First-principles data

According to MACE-MPA-0 (machine-learned potential), C54-titanium disilicide (uniaxially strained by +1.5% along [010], zero transverse strain) has an energy relative to the unstrained cell of 2.426 meV/atom and a uniaxial stress, positive in tension of 3.717 GPa.